Simulation summary

crystal; space group; system; functional; result
Li2CdSiTeSe3; Cm; -; HSE; computed band gap 2.33 eV
Rh2Ti4N; Fd-3m, #227; -; r²SCAN; formation energy -1.08 eV per atom
Cu5Ge; C2/m; -; HSE; volume 12.5 Å³ per atom
NaMn2O3; P-31m; -; r2SCAN+U; "shear modulus 40 GPa; Young's modulus 107 GPa"
Zn2SiTe4; I-42m, #121; -; r2SCAN+rVV10; formation energy -0.33 eV per atom
Bi3La4Sr2O2; I4/mmm, #139; -; r2SCAN+rVV10; "quadrupole coupling size (La) 61.8 MHz; highest NQR line (La) 13.1 MHz; field gradient Vzz (O) 0.48 ×10²¹ V/m²; field gradient's asymmetry (O) 0.00; quadrupole coupling size (O) 0.296 MHz; highest NQR line (O) 0.089 MHz"
silicon oxide phosphate; R-3, #148; F_O center, on the 18f position with (x, y, z) = (0.06, 0.21, 0.96); DD-RSH-CAM; "transition level above valence band (+1/-1) 7.00 eV; transition level below conduction band (+1/-1) 3.92 eV"
2H-MoS2; P63/mmc; C on S's site next to C on S's site; HSE; "net spin moment (charge 0) 0 μB; net spin moment (charge -1) 1 μB; net spin moment (charge -2) 0 μB"
(111) Co7Fe3 surface; P4/mmm, #123; -; r²SCAN; surface energy 2.76 J/m²
Ni4Ca3B4N3; I4/mmm, #139; -; r²SCAN; resistivity times mean free path along worst axis 59.8 ×10⁻¹⁶ Ω m²
6H-MoCr2Ba3O9; -; -; r2SCAN+U; "rms displacement along one axis at 0 K (Ba) 0.035 Å; rms displacement along one axis at 0 K (Cr) 0.036 Å; rms displacement along one axis at 0 K (Mo) 0.029 Å; rms displacement along one axis at 0 K (O) 0.056 Å"
ScInGa2N4; P3m1; at 4.5 GPa; r²SCAN; "lowest optical phonon at the zone centre (negative if imaginary) 75.59 cm⁻¹; mean lattice thermal conductivity at 300 K 54.52 W/(m K); lattice thermal conductivity across the c axis at 300 K 67.51 W/(m K); lattice thermal conductivity along the c axis at 300 K 28.55 W/(m K); mean lattice thermal conductivity at 300 K with a single isotope of each element 57.04 W/(m K)"
TbScO3; Pnma; -; r²SCAN; bulk modulus 181 GPa
GaMg2AgO4; I-42m, #121; shear strain of +2.25% between the [001] and [100] directions; r2SCAN+rVV10; computed band gap 1.27 eV
PoSbBr; P3m1, #156; two-dimensional crystal, 1 layer thick; DFT-LDA; cleavage energy 0.37 J/m²
Ru2Cu2O5; P4/mmm, #123; -; r²SCAN; magnetic moment 0.00 μB per atom
AgMgF4; P2_1/c, #14; V_Mg^{0} center, supercell size: 24 atoms; r²SCAN; "mean outward shift of the defect site's first shell of neighbours 0.222 Å; largest shift of a host atom 0.710 Å"
In2AgAsTe2; I-4m2, #119; -; HSE12s; lowest optical phonon at the zone centre (negative if imaginary) 33.29 cm⁻¹
Pd4FeCr; P4/mmm, #123; -; r²SCAN; "plasma frequency 3.22 eV; rms Fermi velocity 2.74 ×10⁵ m/s; resistivity times mean free path 15.2 ×10⁻¹⁶ Ω m²; lowest plasma frequency 1.98 eV; highest plasma frequency 3.69 eV; resistivity times mean free path along best axis 11.8 ×10⁻¹⁶ Ω m²"
ZnMgO2; Pmc2_1, #26; mobile electrons; r2SCAN with spin–orbit coupling; "Seebeck coefficient at 900 K (doping 1e+18 per cm³) -485 μV/K; Seebeck coefficient at 900 K (doping 1e+19 per cm³) -290 μV/K; Seebeck coefficient at 900 K (doping 1e+20 per cm³) -120 μV/K"
Au4Tl2Si; C2/m; -; r²SCAN; magnetic moment 0.00 μB per atom
NbZr3Sc2N6; C2/m, #12; -; r²SCAN; "electrons per atom (filled shells, Sc 3d) 1.5; band centre from the Fermi level (filled shells, Sc 3d) -4.26 eV; electrons per atom (filled shells, Zr 4d) 2.4; band centre from the Fermi level (filled shells, Zr 4d) -4.46 eV; electrons per atom (filled shells, Nb 4d) 3.6; band centre from the Fermi level (filled shells, Nb 4d) -3.52 eV"
(112) TiZr3O8 surface; I-42m, #121; -; r²SCAN; surface energy 1.34 J/m²
Ag6LaCa2; P6/mmm, #191; -; r²SCAN; "elastic constant (C11) 97.3 GPa; elastic constant (C12) 67.9 GPa; elastic constant (C13) 37.1 GPa; elastic constant (C33) 41.9 GPa; elastic constant (C44) 18.1 GPa"